We ran PET-OMAD-S+D3(BJ) (machine-learned potential) on Ga4B3As7 (No. 160) and found that its C44 is 44.97 GPa, its Poisson's ratio (Voigt–Reuss–Hill average) is 0.258, its calculated Vickers hardness (empirical relation) is 7.600 GPa, its aggregate compressional wave velocity VP is 5.314 km/s, its vt (polycrystal) is 3.034 km/s and its Debye temperature (elastic) is 382.1 K.
We ran PET-OMAD-S (machine-learned potential) on KLuO2 (No. 194) and found that its C44 is 51.08 GPa, its Poisson's ratio (Voigt–Reuss–Hill average) is 0.186, its aggregate compressional wave velocity VP is 4.274 km/s, its vt (polycrystal) is 2.655 km/s and its Debye temperature (elastic) is 355.3 K.
When MgBe3S2Te2 (No. 160) is calculated with PET-OMAD-S (machine-learned potential), the C44 is 16.00 GPa, the Poisson's ratio (Voigt–Reuss–Hill average) is 0.309, the aggregate compressional wave velocity VP is 4.948 km/s, the vt (polycrystal) is 2.599 km/s and the Debye temperature (elastic) is 318.4 K.
We ran PET-OMAD-S (machine-learned potential) on Hg3SnSe2Te2 (P4/mmm) and found that its C44 is 13.56 GPa, its Poisson's ratio (Voigt–Reuss–Hill average) is 0.358, its aggregate compressional wave velocity VP is 3.055 km/s, its vt (polycrystal) is 1.437 km/s and its Debye temperature (elastic) is 163.0 K.
When PdCu2Sn2 (No. 187) is calculated with PET-OMat-S (machine-learned potential), the C44 is 21.89 GPa, the Poisson's ratio (Voigt–Reuss–Hill average) is 0.367, the aggregate compressional wave velocity VP is 3.989 km/s, the vt (polycrystal) is 1.828 km/s and the Debye temperature (elastic) is 231.6 K.
We ran SevenNet-0 (machine-learned potential) on Ni3Ag2Bi (P-6m2) and found that its C44 is 18.13 GPa, its Poisson's ratio (Voigt–Reuss–Hill average) is 0.380, its aggregate compressional wave velocity VP is 3.666 km/s, its vt (polycrystal) is 1.616 km/s and its Debye temperature (elastic) is 210.0 K.
We ran MEAM (force field) on Mn3FeCo2 (No. 123) and found that its C44 is 94.52 GPa, its Poisson's ratio (Voigt–Reuss–Hill average) is 0.378, its aggregate compressional wave velocity VP is 5.332 km/s, its vt (polycrystal) is 2.366 km/s and its Debye temperature (elastic) is 351.4 K.
When GaAsS4 (No. 82) is calculated with PET-OMat-S (machine-learned potential), the C44 is 18.32 GPa, the Poisson's ratio (Voigt–Reuss–Hill average) is 0.218, the aggregate compressional wave velocity VP is 3.261 km/s, the vt (polycrystal) is 1.959 km/s and the Debye temperature (elastic) is 218.6 K.
When Nb3WAl2C2 (No. 156) is calculated with PET-OMat-S (machine-learned potential), the C44 is 122.8 GPa, the Poisson's ratio (Voigt–Reuss–Hill average) is 0.256, the aggregate compressional wave velocity VP is 6.286 km/s, the vt (polycrystal) is 3.598 km/s and the Debye temperature (elastic) is 488.3 K.
We ran PBEsol on MnNi2Li (No. 225) and found that its C44 is 100.3 GPa, its largest atomic spin magnetic moment is 3.046 μB, its Poisson's ratio (Voigt–Reuss–Hill average) is 0.296, its aggregate compressional wave velocity VP is 5.636 km/s, its vt (polycrystal) is 3.035 km/s and its Debye temperature (elastic) is 454.1 K.
We ran PET-MAD-S 1.6 (machine-learned potential) on Ca2BiBr (No. 166) and found that its C44 is 16.63 GPa, its Poisson's ratio (Voigt–Reuss–Hill average) is 0.262, its aggregate compressional wave velocity VP is 3.234 km/s, its vt (polycrystal) is 1.837 km/s and its Debye temperature (elastic) is 190.4 K.
We ran r2SCAN on Al6Pb5 (No. 167) and found that its C44 is 21.88 GPa, its Poisson's ratio (Voigt–Reuss–Hill average) is 0.264, its aggregate compressional wave velocity VP is 3.396 km/s, its vt (polycrystal) is 1.922 km/s and its Debye temperature (elastic) is 212.2 K.
We ran SevenNet-l3i5 (machine-learned potential) on Sn5S3SeTe (No. 160) and found that its C44 is 19.06 GPa, its Poisson's ratio (Voigt–Reuss–Hill average) is 0.317, its aggregate compressional wave velocity VP is 3.187 km/s, its vt (polycrystal) is 1.649 km/s and its Debye temperature (elastic) is 182.4 K.
We ran vdW-DF3-opt1 on RbNa2As (No. 225) and found that its C44 is 11.03 GPa, its Poisson's ratio (Voigt–Reuss–Hill average) is 0.272, its aggregate compressional wave velocity VP is 3.438 km/s, its vt (polycrystal) is 1.926 km/s and its Debye temperature (elastic) is 215.8 K.
When YAgS2 (No. 156) is calculated with PET-MAD-S 1.6+D3(BJ) (machine-learned potential), the C44 is 6.54 GPa, the Poisson's ratio (Voigt–Reuss–Hill average) is 0.381, the aggregate compressional wave velocity VP is 4.336 km/s, the vt (polycrystal) is 1.901 km/s and the Debye temperature (elastic) is 224.8 K.
We ran PBEsol on Zr3CuAl3Si2 (No. 189) and found that its C44 is 113.0 GPa, its Poisson's ratio (Voigt–Reuss–Hill average) is 0.254, its aggregate compressional wave velocity VP is 6.733 km/s, its vt (polycrystal) is 3.869 km/s and its Debye temperature (elastic) is 504.6 K.